Calculations on tetragonal Mg$_2$Pt$_5$ZnSi$_2$ (space group P4/mbm) with r2SCAN meta-GGA yield a magnitude of e²qQ/h at the Zn site of 6.43 MHz, a highest zero-field quadrupole resonance frequency of the Zn nuclei of 1.93 MHz and a V$_{zz}$ at the Si nucleus of -2.11 ×10²¹ V/m².
With r2SCAN+rVV10, we obtain for triclinic C$_9$H$_{10}$ClNO$_3$S (space group P$\bar{1}$) a magnitude of e²qQ/h at the S site of 11.3 MHz, a highest zero-field quadrupole resonance frequency of the S nuclei of 5.73 MHz, a V$_{zz}$ at the Cl nucleus of 35.6 ×10²¹ V/m², a (V$_{xx}$ − V$_{yy}$)/V$_{zz}$ at the Cl site of 0.03, a magnitude of e²qQ/h at the Cl site of 70.3 MHz and a highest zero-field quadrupole resonance frequency of the Cl nuclei of 35.2 MHz.
Calculations on hexagonal Ca$_3$IrIn$_3$Ge$_2$ (space group P$\bar{6}$2m) with r2SCAN meta-GGA yield a magnitude of e²qQ/h at the In site of 186 MHz, a highest zero-field quadrupole resonance frequency of the In nuclei of 30.3 MHz, a V$_{zz}$ at the Ge nucleus of -14.6 ×10²¹ V/m², a (V$_{xx}$ − V$_{yy}$)/V$_{zz}$ at the Ge site of 0.00, a magnitude of e²qQ/h at the Ge site of 69.0 MHz and a highest zero-field quadrupole resonance frequency of the Ge nuclei of 11.5 MHz.
Calculations on orthorhombic CaPtZnGa$_2$ (space group Imm2) with r2SCAN meta-GGA yield a magnitude of e²qQ/h at the Zn site of 7.84 MHz and a highest zero-field quadrupole resonance frequency of the Zn nuclei of 2.29 MHz.
Calculations on monoclinic La$_6$AsP$_3$S$_2$ (space group C2/m) with r2SCAN+rVV10 yield a magnitude of e²qQ/h at the S site of 0.679 MHz and a highest zero-field quadrupole resonance frequency of the S nuclei of 0.359 MHz.
With r2SCAN+U, we obtain for CoMnO3 (space group C2/m) a magnitude of e²qQ/h at the Mn site of 32.6 MHz and a highest zero-field quadrupole resonance frequency of the Mn nuclei of 9.29 MHz.
Calculations on tetragonal NiRu$_2$B$_2$ (space group P4/mbm) with r2SCAN meta-GGA yield a magnitude of e²qQ/h at the Ru site of 27.7 MHz, a highest zero-field quadrupole resonance frequency of the Ru nuclei of 7.34 MHz, a V$_{zz}$ at the B nucleus of -0.36 ×10²¹ V/m², a (V$_{xx}$ − V$_{yy}$)/V$_{zz}$ at the B site of 0.52, a magnitude of e²qQ/h at the B site of 0.357 MHz and a highest zero-field quadrupole resonance frequency of the B nuclei of 0.186 MHz.
Calculations on orthorhombic SrNiSn$_3$ (space group Cmmm) with r2SCAN meta-GGA yield a magnitude of e²qQ/h at the Ni site of 14.7 MHz and a highest zero-field quadrupole resonance frequency of the Ni nuclei of 7.44 MHz.
Calculations on Ba3Mg2Cu2P4 (space group P-3m1) with r2SCAN meta-GGA yield a magnitude of e²qQ/h at the Cu site of 63.0 MHz and a highest zero-field quadrupole resonance frequency of the Cu nuclei of 31.5 MHz.
With r2SCAN meta-GGA, we obtain for tetragonal AgCu$_2$SbS$_4$ (space group I$\bar{4}$2m) a magnitude of e²qQ/h at the S site of 27.2 MHz and a highest zero-field quadrupole resonance frequency of the S nuclei of 13.7 MHz.
With r2SCAN meta-GGA, we obtain for Sr2PdGe (space group Amm2) a magnitude of e²qQ/h at the Ge site of 17.7 MHz and a highest zero-field quadrupole resonance frequency of the Ge nuclei of 2.92 MHz.
With r2SCAN+U, we obtain for monoclinic Li$_2$MnRuO$_6$ (space group C2) a magnitude of e²qQ/h at the Ru site of 124 MHz and a highest zero-field quadrupole resonance frequency of the Ru nuclei of 37.3 MHz.
Calculations on Li2Cu2ZrSe4 (space group C2/m) with r2SCAN meta-GGA yield a magnitude of e²qQ/h at the Cu site of 5.61 MHz, a highest zero-field quadrupole resonance frequency of the Cu nuclei of 2.82 MHz, a V$_{zz}$ at the Zr nucleus of 3.14 ×10²¹ V/m², a (V$_{xx}$ − V$_{yy}$)/V$_{zz}$ at the Zr site of 0.81, a magnitude of e²qQ/h at the Zr site of 13.4 MHz and a highest zero-field quadrupole resonance frequency of the Zr nuclei of 3.65 MHz.
With r2SCAN+U, we obtain for orthorhombic ZnMnSnO$_4$ (space group Imma) a magnitude of e²qQ/h at the Mn site of 26.2 MHz, a highest zero-field quadrupole resonance frequency of the Mn nuclei of 7.70 MHz, a V$_{zz}$ at the Sn nucleus of -9.71 ×10²¹ V/m² and a (V$_{xx}$ − V$_{yy}$)/V$_{zz}$ at the Sn site of 0.66.
With r2SCAN meta-GGA, we obtain for MgPdSn3 (space group C2/m) a magnitude of e²qQ/h at the Pd site of 31.8 MHz and a highest zero-field quadrupole resonance frequency of the Pd nuclei of 9.48 MHz.
Calculations on MnCuAu (space group I4mm) with r2SCAN meta-GGA yield a magnitude of e²qQ/h at the Cu site of 9.78 MHz and a highest zero-field quadrupole resonance frequency of the Cu nuclei of 4.89 MHz.
Calculations on BiSbTe3 (space group R3m) with r2SCAN+rVV10 yield a magnitude of e²qQ/h at the Sb site of 4.28 MHz and a highest zero-field quadrupole resonance frequency of the Sb nuclei of 1.28 MHz.
With r2SCAN meta-GGA, we obtain for tetragonal SrCo$_4$Ga$_8$ (space group I4/mmm) a magnitude of e²qQ/h at the Co site of 18.0 MHz and a highest zero-field quadrupole resonance frequency of the Co nuclei of 3.76 MHz.
Calculations on tetragonal TlRa$_2$BiO$_6$ (space group I4/m) with r2SCAN meta-GGA yield a magnitude of e²qQ/h at the Bi site of 62.6 MHz and a highest zero-field quadrupole resonance frequency of the Bi nuclei of 10.4 MHz.
Calculations on tetragonal La$_2$InSn$_9$ (space group P4/mmm) with r2SCAN meta-GGA yield a magnitude of e²qQ/h at the In site of 29.9 MHz and a highest zero-field quadrupole resonance frequency of the In nuclei of 4.99 MHz.
Calculations on ordered Rb0.5K1.5CuAs (space group Pm, No. 6) with r2SCAN+rVV10 yield a magnitude of e²qQ/h at the Cu site of 47.6 MHz and a highest zero-field quadrupole resonance frequency of the Cu nuclei of 23.8 MHz.
Calculations on SrPtIrO6 (space group P312) with r2SCAN meta-GGA yield a magnitude of e²qQ/h at the O site of 5.07 MHz and a highest zero-field quadrupole resonance frequency of the O nuclei of 1.36 MHz.
With r2SCAN meta-GGA, we obtain for hexagonal Sc$_2$Co$_3$Si (space group P6$_3$/mmc) a magnitude of e²qQ/h at the Co site of 22.1 MHz, a highest zero-field quadrupole resonance frequency of the Co nuclei of 4.67 MHz, a V$_{zz}$ at the Si nucleus of -0.44 ×10²¹ V/m² and a (V$_{xx}$ − V$_{yy}$)/V$_{zz}$ at the Si site of 0.00.
With r2SCAN meta-GGA, we obtain for tetragonal ZrV$_2$Ga$_2$ (space group I4/mmm) a magnitude of e²qQ/h at the V site of 0.670 MHz, a highest zero-field quadrupole resonance frequency of the V nuclei of 0.144 MHz, a V$_{zz}$ at the Ga nucleus of -2.61 ×10²¹ V/m², a (V$_{xx}$ − V$_{yy}$)/V$_{zz}$ at the Ga site of 0.00, a magnitude of e²qQ/h at the Ga site of 10.8 MHz and a highest zero-field quadrupole resonance frequency of the Ga nuclei of 5.39 MHz.
Calculations on hexagonal ScPdSn (space group P$\bar{6}$2m) with r2SCAN meta-GGA yield a magnitude of e²qQ/h at the Pd site of 38.3 MHz and a highest zero-field quadrupole resonance frequency of the Pd nuclei of 11.5 MHz.
With r2SCAN meta-GGA, we obtain for NbPdCu2 (space group Pmmn) a magnitude of e²qQ/h at the Pd site of 67.5 MHz, a highest zero-field quadrupole resonance frequency of the Pd nuclei of 19.7 MHz, a V$_{zz}$ at the Cu nucleus of 1.95 ×10²¹ V/m², a (V$_{xx}$ − V$_{yy}$)/V$_{zz}$ at the Cu site of 0.30, a magnitude of e²qQ/h at the Cu site of 10.4 MHz and a highest zero-field quadrupole resonance frequency of the Cu nuclei of 5.25 MHz.
Calculations on orthorhombic LaRuZn$_2$ (space group Pnma) with r2SCAN meta-GGA yield a magnitude of e²qQ/h at the Ru site of 191 MHz, a highest zero-field quadrupole resonance frequency of the Ru nuclei of 56.4 MHz, a V$_{zz}$ at the Zn nucleus of 8.40 ×10²¹ V/m², a (V$_{xx}$ − V$_{yy}$)/V$_{zz}$ at the Zn site of 0.52, a magnitude of e²qQ/h at the Zn site of 24.8 MHz and a highest zero-field quadrupole resonance frequency of the Zn nuclei of 7.10 MHz.
Calculations on monoclinic CsNaMnCl$_4$ (space group P2$_1$/m) with r2SCAN+U+rVV10 yield a magnitude of e²qQ/h at the Na site of 1.75 MHz, a highest zero-field quadrupole resonance frequency of the Na nuclei of 0.902 MHz, a V$_{zz}$ at the Mn nucleus of 2.08 ×10²¹ V/m², a (V$_{xx}$ − V$_{yy}$)/V$_{zz}$ at the Mn site of 0.57, a magnitude of e²qQ/h at the Mn site of 16.6 MHz and a highest zero-field quadrupole resonance frequency of the Mn nuclei of 4.71 MHz.
Calculations on tetragonal ScTaRh$_2$ (space group P4/mmm) with r2SCAN meta-GGA yield a magnitude of e²qQ/h at the Ta site of 87.9 MHz, a highest zero-field quadrupole resonance frequency of the Ta nuclei of 18.8 MHz, a V$_{zz}$ at the Rh nucleus of 3.72 ×10²¹ V/m² and a (V$_{xx}$ − V$_{yy}$)/V$_{zz}$ at the Rh site of 0.00.
Calculations on monoclinic Cs$_2$RbGaO$_3$ (space group C2/m) with r2SCAN meta-GGA yield a magnitude of e²qQ/h at the Ga site of 35.1 MHz and a highest zero-field quadrupole resonance frequency of the Ga nuclei of 17.6 MHz.
Calculations on CuVS2 (space group P63/mmc) with r2SCAN meta-GGA yield a magnitude of e²qQ/h at the V site of 4.70 MHz, a highest zero-field quadrupole resonance frequency of the V nuclei of 0.945 MHz, a V$_{zz}$ at the S nucleus of 1.84 ×10²¹ V/m², a (V$_{xx}$ − V$_{yy}$)/V$_{zz}$ at the S site of 0.32, a magnitude of e²qQ/h at the S site of 3.08 MHz and a highest zero-field quadrupole resonance frequency of the S nuclei of 1.57 MHz.
Calculations on monoclinic RbV$_2$WO$_8$ (space group C2/m) with r2SCAN+U yield a magnitude of e²qQ/h at the V site of 2.15 MHz, a highest zero-field quadrupole resonance frequency of the V nuclei of 0.427 MHz, a V$_{zz}$ at the W nucleus of 15.2 ×10²¹ V/m² and a (V$_{xx}$ − V$_{yy}$)/V$_{zz}$ at the W site of 0.15.